## tetragonal B2CaCoRh [I-4m2]
r2SCAN results
energy above hull: 71 meV/atom
cohesive energy: 5.38 eV/atom
states at Fermi level: 0.16 per eV per atom
unenhanced Sommerfeld coefficient: 1.85 mJ/(mol K²)
density: 5.47 g/cm³

## tetragonal Ga3Sr5 [I4/mcm]
r2SCAN results
energy above hull: 12 meV/atom
cohesive energy: 2.56 eV/atom
states at Fermi level: 0.57 per eV per atom
unenhanced Sommerfeld coefficient: 10.80 mJ/(mol K²)
density: 3.79 g/cm³

## orthorhombic Ca3Fe2Sn7 [Cmmm]
r2SCAN results
energy above hull: 149 meV/atom
cohesive energy: 3.46 eV/atom
states at Fermi level: 0.53 per eV per atom
unenhanced Sommerfeld coefficient: 15.0 mJ/(mol K²)
density: 5.86 g/cm³
formation energy with spin-orbit coupling: -0.263 eV/atom

## Y4GeTeS2 [P2/m]
r2SCAN results
energy above hull: 58 meV/atom
cohesive energy: 5.38 eV/atom
states at Fermi level: 0.32 per eV per atom
unenhanced Sommerfeld coefficient: 5.92 mJ/(mol K²)
density: 5.29 g/cm³
formation energy with spin-orbit coupling: -1.810 eV/atom